Computed values

Formula  Space group  Case  Method  Remark  Result
non-crystalline AlN  -  Co substituting for Al (CoAl), mean of the individual site values  HSE06  this method missed its lab check in oxides; a learned potential made the glass  vertical level position in the gap measured from E_V, charge change -2 to -1 2.61 eV; vertical trap depth below the conduction band edge for q = -2 → -1 0.94 eV
hexagonal Sc3GeN2  #194  B in an interstitial position (B(i))  r²SCAN  -  binding energy E_b of one inserted B atom -1.01 eV; V(host + one B atom) − V(host) 1.3 Å³; B-induced change in net cell magnetic moment (one atom added) 0.00 Bohr magnetons
orthorhombic ordered ScSe0.8S0.2  #71  (010)-oriented surface, 10.7-Å-thick slab  PBEsol  -  electron work function 3.22 eV
As2Te2S  R-3m  neutral Te vacancy, Te-rich  r2SCAN+rVV10  -  E_f (unrelaxed) 2.00 eV; Δμ_tot 0.0 Bohr magnetons
orthorhombic CsGdZnTeSe2  #63  -  r2SCAN+rVV10  -  electron density-of-states effective mass 20 mₑ; effective density of states in the conduction band at 300 K 2.3e+21 cm⁻³; energy offset of the next same-spin conduction band 0.00 eV; hole effective mass 0.53 mₑ; m_dh* 0.90 mₑ; effective density of states for holes at T = 300 K 2.1e+19 cm⁻³
rhombohedral sodium hexafluoroarsenate  -  -  r²SCAN  -  mean force-constant self-term for Na 52 N/m; mean force-constant self-term for As 854 N/m; mean force-constant self-term for F 190 N/m
D022 VPd3  #139  -  r²SCAN  -  computed band gap 0.00 eV
orthorhombic La2NiAu  #26  -  r²SCAN  -  hyperbolic spectral bandwidth Δ(ħω) 0.00 eV; ⟨ε_2^inter⟩ (800–2500 nm) 40
NaMn2O4  Pnma  double counting: following, bands: pbesol, kelvin: 600  PBEsol+DMFT at 600 K  -  magnetic-ion contribution to the states at the poorer edge of the DMFT gap (0 if there is no gap or a wide band sets it) 25 %
triclinic C5H18B9N  #2  -  r2SCAN+rVV10  -  enthalpy of formation -0.07 eV atom⁻¹
CuNbO3 (110) [C2/m] deposited on ErAuSn (100) [F-43m]  -  -  r2SCAN+rVV10 with HSE06 band edges  4f levels left out  VBO (CuNbO3 relative to ErAuSn) -2.04 eV; CBO (CuNbO3 relative to ErAuSn) 0.17 eV
monoclinic Ti6MnGa3  #11  -  r²SCAN  -  per-atom electron population of the occupied Ti(3d) states 2.9; Ti 3d-band center vs. E_F (occupied states) -1.56 eV; per-atom electron population of the occupied Mn(3d) states 6.0; Mn 3d-band center vs. E_F (occupied states) -1.65 eV; per-atom electron population of the occupied Ga(4s) states 1.2; Ga 4s-band center vs. E_F (occupied states) -6.94 eV
MgGeN2 (010) [Pna21]/MgIn2S4 (100) [Fd-3m]  -  -  r2SCAN+rVV10  -  separation work 1.15 J m⁻²; closest atomic contact across the interface 2.00 Å; interface dipole potential -0.96 eV
rhombohedral NaAcTeSe  #160  (10-17)-oriented surface  r2SCAN+rVV10  -  surface formation energy 0.48 J m⁻²
La2Pt3Si5  Ibam  -  r²SCAN  -  computed band gap 0.00 eV
tetragonal Cu2Te2O5Br2  #81  for T = 600 K  r²SCAN  -  a-axis lattice thermal conductivity 0.53 W m-1 K-1; lattice thermal conductivity along the b axis 0.53 W m-1 K-1; phonon thermal conductivity parallel to c 0.75 W m-1 K-1
orthorhombic BaIn2  #74  -  r²SCAN  -  square root of the a-axis mean-square displacement of Ba at 298 K 0.114 Å; root mean square displacement (RMSD) of Ba along the crystallographic b axis at 298 K 0.112 Å; rms displacement of Ba along c at 298 K 0.122 Å; square root of the a-axis mean-square displacement of In at 298 K 0.105 Å; root mean square displacement (RMSD) of In along the crystallographic b axis at 298 K 0.116 Å; rms displacement of In along c at 298 K 0.106 Å
MgCd2PClI2  Pm  -  r²SCAN  -  static relative permittivity 7.8
triclinic C24H38N8O8  #2  -  r2SCAN+rVV10  -  hole effective mass at 9° from the normal to the bc plane 6.8 mₑ; hole effective mass at 4° from the b axis 13 mₑ
Cs2In2O3  P213  -  r²SCAN  -  high-frequency dielectric constant ε_∞ (r2SCAN) 4.39
Zr3TiRu4  Pmmm  -  r²SCAN  -  product of resistivity and electron mean free path along the least favourable axis 18.4 ×10⁻¹⁶ Ω m²
tetragonal MgNiRh14  #123  -  r2SCAN + SOC  -  Ni orbital moment for magnetization along the c axis 0.069 Bohr magnetons; Ni orbital moment for magnetization along the a axis 0.055 Bohr magnetons
cubic HfFe4Sn  #216  -  r²SCAN  -  Hf atomic magnetic moment μ(Hf) -0.55 Bohr magnetons; Fe atomic magnetic moment μ(Fe) 2.70 Bohr magnetons
orthorhombic ZnIn2SnN4  #25  -  LDA+U  -  computed band gap 0.00 eV